SnZrSe4 in Imma, no. 74 by DFT-PBE -> cell volume V (Z = 4) 665.7 Å³
TiPbS3 in P4mm, no. 99 by DFT (r2SCAN) -> conventional cell volume (5 atoms) 122.4 Å³, volume per atom 24.48 Å³
sodium fluoride (NaF) in I4/mcm, no. 140 by DFT-PBE -> cell volume 281.6 Å³, number of atoms in the cell 16
Au2HfMg in Fm-3m, no. 225 by DFT (r2SCAN) -> cell volume 292.3 Å³, number of atoms in the cell 16, volume per atom 18.27 Å³
hcp hafnium in P6_3/mmc, no. 194 by r2SCAN+rVV10 -> cell volume 44.18 Å³, number of atoms in the cell 2, volume per atom 22.09 Å³
rock-salt titanium nitride in Fm-3m, no. 225 by DFT (LDA) -> cell volume V (8 atoms) 73.27 Å³
TiWHf2O8 in Immm, no. 71 by DFT (r2SCAN) -> unit cell volume 282.5 Å³, number of formula units Z 2, volume per atom 11.77 Å³
SnPtS4 in C2/m by DFT (LDA) -> cell volume V 236.3 Å³, number of formula units Z 2
AuAgF8 in C2, no. 5 by DFT-PBE -> unit-cell volume 327.6 Å³, number of formula units Z 2, volume per atom 16.38 Å³
InLaRb2Te4 in P2/m, no. 10 by vdW-DF-cx -> unit cell volume 303.3 Å³, number of formula units Z 1
Hf2PbBaO6 in P4/mmm, no. 123 by DFT-PBEsol -> volume of the unit cell (Z = 1) 140.6 Å³
Ti3AlC in Pm-3m by LAK -> unit cell volume (5 atoms) 74.14 Å³, volume per atom 14.83 Å³
Ga3AlN2As2 in Pm by PET-OMat-S (machine-learned potential) -> unit cell volume 134.0 Å³, number of atoms in the cell 8
magnesium acetylide (MgC2) in P4_2/mnm, no. 136 by DFT (r2SCAN) -> volume of the unit cell (Z = 2) 76.45 Å³
h-yttrium manganite in P6_3cm, no. 185 by HSEsol -> unit cell volume (Z = 6) 360.6 Å³
Ti4SnS10 in C2/m by PET-MAD-S 1.6+D3(BJ) (machine-learned potential) -> volume of the unit cell (Z = 2) 596.7 Å³
Ag3FeCl2F6 in C2/m by r2SCAN+U -> unit cell volume 386.2 Å³, number of formula units Z 2, volume per atom 16.09 Å³
zinc-blende cadmium sulfide by MACE-MPA-0+D3(BJ) (machine-learned potential) -> unit cell volume (8 atoms) 202.5 Å³
SnSi4 in Imm2, no. 44 by GFN1-xTB (tight binding) -> volume of the conventional unit cell 471.3 Å³, number of atoms in the cell 20, volume per atom 23.57 Å³
GaInAsSb in P4/mmm, no. 123 by optB88-vdW -> volume of the conventional unit cell (4 atoms) 101.1 Å³, volume per atom 25.26 Å³
MoCrS4Cl in P4/nmm, no. 129 by rVV10 -> volume of the conventional unit cell 346.6 Å³, number of atoms in the cell 14
Sn2SiGe3Se12 in P1 by DFT (r2SCAN) -> volume of the unit cell 520.4 Å³, number of formula units Z 1, volume per atom 28.91 Å³
MnCoP in P-62m by SevenNet-l3i5 (machine-learned potential) -> volume of the unit cell (Z = 3) 101.4 Å³
AlAgY in P6_3/mmc, no. 194 by PET-OMat-S (machine-learned potential) -> cell volume V (6 atoms) 131.0 Å³
RhSrGe2 in Cmcm, no. 63 by DFT (r2SCAN) -> unit cell volume (16 atoms) 336.3 Å³, volume per atom 21.02 Å³
karrooite (magnesium dititanate) by DFT-PBEsol -> cell volume V (32 atoms) 362.0 Å³
Hf3RhNi2Al3 in P-62m by DFT-PBEsol -> volume of the conventional unit cell (Z = 1) 142.0 Å³
Sc2PCl in Fmmm, no. 69 by DFT (LDA) -> unit cell volume (Z = 8) 597.2 Å³
Ru4SiGe3 in R3, no. 146 by PET-OMat-S (machine-learned potential) -> cell volume (hexagonal axes) 343.1 Å³, number of formula units Z 3
SnSe2 in R-3m by HSE06+D3(BJ) -> cell volume (hexagonal axes) 225.5 Å³, number of formula units Z 3, volume per atom 25.06 Å³
RbCrS2 in R3m by DFT-PBEsol -> conventional cell volume (hexagonal axes) 249.1 Å³, number of formula units Z 3
Ag2CuCo7 in Amm2, no. 38 by EAM (force field) -> unit-cell volume 250.3 Å³, number of formula units Z 2